DFT results

Task: estimate the r2SCAN result for Nb4O5 (space group P42/nmc, tetragonal).
Answer: critical shear strain γc at peak stress 16 % and τ_ideal on (001) along [100] 19.1 GPa

Q: What does optB88-vdW give for SnSiP2 (space group I-42d, tetragonal)?
A: The DOS within ~0.2 eV of EF is 0.057 states/eV per atom.